{"compound": "Zr3Cu2Zn9", "space_group": "Immm, No. 71", "method": "r2SCAN", "principal EFG component Vzz at the Cu site [×10²¹ V/m²]": -1.63, "asymmetry parameter of the electric field gradient at Cu": 0.19, "magnitude of CQ(Cu) [MHz]": 8.66, "highest NQR transition frequency for Cu [MHz]": 4.36}
{"compound": "CaScPt2Ga2", "space_group": "P-3m1, No. 164", "method": "r2SCAN", "principal EFG component Vzz at the Ca site [×10²¹ V/m²]": -2.02, "asymmetry parameter of the electric field gradient at Ca": 0.00, "magnitude of CQ(Ca) [MHz]": 1.99, "highest NQR transition frequency for Ca [MHz]": 0.427, "principal EFG component Vzz at the Sc site [×10²¹ V/m²]": 0.33, "asymmetry parameter of the electric field gradient at Sc": 0.00}
{"compound": "TlZnAlF6", "space_group": "Imma, No. 74", "method": "r2SCAN", "principal EFG component Vzz at the Tl site [×10²¹ V/m²]": -3.79, "asymmetry parameter of the electric field gradient at Tl": 0.22, "principal EFG component Vzz at the Zn site [×10²¹ V/m²]": -2.67, "asymmetry parameter of the electric field gradient at Zn": 0.80, "magnitude of CQ(Zn) [MHz]": 7.88, "highest NQR transition frequency for Zn [MHz]": 2.16}
{"compound": "VCoB", "space_group": "Cmcm", "method": "r2SCAN", "principal EFG component Vzz at the V site [×10²¹ V/m²]": 1.13, "asymmetry parameter of the electric field gradient at V": 0.79, "magnitude of CQ(V) [MHz]": 1.42, "highest NQR transition frequency for V [MHz]": 0.283, "principal EFG component Vzz at the Co site [×10²¹ V/m²]": -1.42, "asymmetry parameter of the electric field gradient at Co": 0.70}
{"compound": "Eu(OH)2Cl", "space_group": "P21/m, No. 11", "method": "r2SCAN", "principal EFG component Vzz at the Cl site [×10²¹ V/m²]": -2.53, "asymmetry parameter of the electric field gradient at Cl": 0.94, "magnitude of CQ(Cl) [MHz]": 5.00, "highest NQR transition frequency for Cl [MHz]": 2.85}
{"compound": "EuNiB3O7", "space_group": "Cmme, No. 67", "method": "r²SCAN+U", "principal EFG component Vzz at the Ni site [×10²¹ V/m²]": -4.44, "asymmetry parameter of the electric field gradient at Ni": 0.23, "magnitude of CQ(Ni) [MHz]": 17.4, "highest NQR transition frequency for Ni [MHz]": 8.78}
{"compound": "Sr2CrN3", "space_group": "P-1, No. 2", "method": "r2SCAN", "principal EFG component Vzz at the Cr site [×10²¹ V/m²]": 4.87, "asymmetry parameter of the electric field gradient at Cr": 0.92, "magnitude of CQ(Cr) [MHz]": 17.7, "highest NQR transition frequency for Cr [MHz]": 10.0}
{"compound": "Cs2TlCa2Cl7", "space_group": "I4/mmm, No. 139", "method": "r²SCAN+rVV10", "principal EFG component Vzz at the Ca site [×10²¹ V/m²]": -0.42, "asymmetry parameter of the electric field gradient at Ca": 0.00, "magnitude of CQ(Ca) [MHz]": 0.414, "highest NQR transition frequency for Ca [MHz]": 0.089}
{"compound": "TlMoHBr6", "space_group": "C2, No. 5", "method": "r²SCAN+U+rVV10", "principal EFG component Vzz at the H site [×10²¹ V/m²]": 0.51, "asymmetry parameter of the electric field gradient at H": 0.17, "magnitude of CQ(H) [MHz]": 0.035, "highest NQR transition frequency for H [MHz]": 0.028}
{"compound": "Ca4ZnO5", "space_group": "I4, No. 79", "method": "r2SCAN", "principal EFG component Vzz at the Ca site [×10²¹ V/m²]": -1.64, "asymmetry parameter of the electric field gradient at Ca": 0.41, "magnitude of CQ(Ca) [MHz]": 1.62, "highest NQR transition frequency for Ca [MHz]": 0.342, "principal EFG component Vzz at the Zn site [×10²¹ V/m²]": 0.49, "asymmetry parameter of the electric field gradient at Zn": 0.00}
{"compound": "YPtZn3", "space_group": "P21/m, No. 11", "method": "r2SCAN", "principal EFG component Vzz at the Y site [×10²¹ V/m²]": 7.85, "asymmetry parameter of the electric field gradient at Y": 0.04}
{"compound": "Zr6Co16Al7", "space_group": "Fm-3m", "method": "r2SCAN", "principal EFG component Vzz at the Zr site [×10²¹ V/m²]": 5.90, "asymmetry parameter of the electric field gradient at Zr": 0.09, "magnitude of CQ(Zr) [MHz]": 25.1, "highest NQR transition frequency for Zr [MHz]": 7.52}
{"compound": "La6Ag2C", "space_group": "P21/c, No. 14", "method": "r2SCAN", "principal EFG component Vzz at the Ag site [×10²¹ V/m²]": 6.66, "asymmetry parameter of the electric field gradient at Ag": 0.17, "principal EFG component Vzz at the C site [×10²¹ V/m²]": 0.22, "asymmetry parameter of the electric field gradient at C": 0.66}
{"compound": "Na2Mg2FeH8", "space_group": "Pbam, No. 55", "method": "r2SCAN", "principal EFG component Vzz at the Na site [×10²¹ V/m²]": -0.87, "asymmetry parameter of the electric field gradient at Na": 0.32, "magnitude of CQ(Na) [MHz]": 2.20, "highest NQR transition frequency for Na [MHz]": 1.12, "principal EFG component Vzz at the Mg site [×10²¹ V/m²]": 1.00, "asymmetry parameter of the electric field gradient at Mg": 0.05}
{"compound": "MnPtTe4", "space_group": "C2/m, No. 12", "method": "r²SCAN+rVV10", "principal EFG component Vzz at the Mn site [×10²¹ V/m²]": 1.60, "asymmetry parameter of the electric field gradient at Mn": 0.30, "magnitude of CQ(Mn) [MHz]": 12.8, "highest NQR transition frequency for Mn [MHz]": 3.76}
{"compound": "Ca8PtSn2", "space_group": "C2/m, No. 12", "method": "r2SCAN", "principal EFG component Vzz at the Sn site [×10²¹ V/m²]": 6.50, "asymmetry parameter of the electric field gradient at Sn": 0.91}
{"compound": "RbBaNpS4", "space_group": "I4mm, No. 107", "method": "r²SCAN+rVV10", "principal EFG component Vzz at the Rb site [×10²¹ V/m²]": -0.91, "asymmetry parameter of the electric field gradient at Rb": 0.07, "magnitude of CQ(Rb) [MHz]": 2.95, "highest NQR transition frequency for Rb [MHz]": 1.48, "principal EFG component Vzz at the Ba site [×10²¹ V/m²]": -4.48, "asymmetry parameter of the electric field gradient at Ba": 0.04}
{"compound": "La4YAg5", "space_group": "P4/mmm, No. 123", "method": "r2SCAN", "principal EFG component Vzz at the Y site [×10²¹ V/m²]": 3.34, "asymmetry parameter of the electric field gradient at Y": 0.00}
{"compound": "La3Au9Ga2", "space_group": "Immm, No. 71", "method": "r2SCAN", "principal EFG component Vzz at the Ga site [×10²¹ V/m²]": -4.84, "asymmetry parameter of the electric field gradient at Ga": 0.27, "magnitude of CQ(Ga) [MHz]": 20.0, "highest NQR transition frequency for Ga [MHz]": 10.1}
{"compound": "CuTaS3", "space_group": "Pnma, No. 62", "method": "r2SCAN", "principal EFG component Vzz at the Cu site [×10²¹ V/m²]": 3.25, "asymmetry parameter of the electric field gradient at Cu": 0.54, "magnitude of CQ(Cu) [MHz]": 17.3, "highest NQR transition frequency for Cu [MHz]": 9.06, "principal EFG component Vzz at the Ta site [×10²¹ V/m²]": -10.1, "asymmetry parameter of the electric field gradient at Ta": 0.40}
{"compound": "Ba4SrPa3O12", "space_group": "Im-3m, No. 229", "method": "r2SCAN", "principal EFG component Vzz at the Ba site [×10²¹ V/m²]": 0.07, "asymmetry parameter of the electric field gradient at Ba": 0.05, "magnitude of CQ(Ba) [MHz]": 0.415, "highest NQR transition frequency for Ba [MHz]": 0.208, "principal EFG component Vzz at the Sr site [×10²¹ V/m²]": 0.00}
{"compound": "Ca5Cr3O12Cl", "space_group": "P63, No. 173", "method": "r²SCAN+U", "principal EFG component Vzz at the Cr site [×10²¹ V/m²]": 8.12, "asymmetry parameter of the electric field gradient at Cr": 0.47, "magnitude of CQ(Cr) [MHz]": 29.4, "highest NQR transition frequency for Cr [MHz]": 15.2, "principal EFG component Vzz at the Cl site [×10²¹ V/m²]": -4.54, "asymmetry parameter of the electric field gradient at Cl": 0.00}
{"compound": "C8H5Mn2NO8", "space_group": "P-1", "method": "r²SCAN+rVV10", "principal EFG component Vzz at the N site [×10²¹ V/m²]": -7.83, "asymmetry parameter of the electric field gradient at N": 0.25, "magnitude of CQ(N) [MHz]": 3.87, "highest NQR transition frequency for N [MHz]": 3.15}
{"compound": "SrFe4P12", "space_group": "Im-3, No. 204", "method": "r2SCAN", "principal EFG component Vzz at the Sr site [×10²¹ V/m²]": 0.00, "principal EFG component Vzz at the Fe site [×10²¹ V/m²]": 3.48, "asymmetry parameter of the electric field gradient at Fe": 0.00, "principal EFG component Vzz at the P site [×10²¹ V/m²]": -5.46, "asymmetry parameter of the electric field gradient at P": 0.73}